Computed values

Q: What does r2SCAN+rVV10 give for Rb2TlYCl6 [P21/c]?
A: The hole mass (at 14° from [10−1]) is 2.0 m_e, the hole mass (at 20° from [101]) is 2.3 m_e and the hole mass (along b) is 2.4 m_e.